Computed values

Compound & Symmetry & Method & Plasmonic quality −ε1/ε2 at 633 nm & Sunlight absorbed by an opaque piece [%] & Daylight through a 10 nm film [%] & Width of hyperbolic range [eV] & Mean interband ε2 from 800 to 2500 nm \\
\hline
Ca$_{10}$Pt$_7$Ge$_3$ & P6$_3$/mcm & r2SCAN & 0.40 & 47 & 38 & 0.00 & 32 \\